Calculated properties

orthorhombic Hf3CrN5 in Cmc21 by r²SCAN => cell volume (36 atoms) 405.7 Å³, volume per atom 11.27 Å³
Sc6CoNi in Fmmm by GGA-PBEsol => cell volume 622.1 Å³, number of formula units Z 4, volume per atom 19.44 Å³
monoclinic Sc3SbSe3Te3 in Pm by PBE+D3(BJ) => cell volume (Z = 1) 269.3 Å³
γ-CuI in F-43m by LDA+U => cell volume (8 atoms) 207.0 Å³, volume per atom 25.87 Å³
D024 Pd3Ti in P63/mmc by HSE => cell volume 234.8 Å³, number of formula units Z 4, volume per atom 14.67 Å³
tetragonal Mo2V in I4/mmm by r²SCAN => cell volume 88.86 Å³, number of atoms in the cell 6, volume per atom 14.81 Å³
orthorhombic Li4H7N3 in Pmm2 by HSE => cell volume 130.8 Å³, number of atoms in the cell 14
monoclinic ordered ZrSe2.5S0.5 in Pm by r²SCAN+rVV10 => cell volume (8 atoms) 187.5 Å³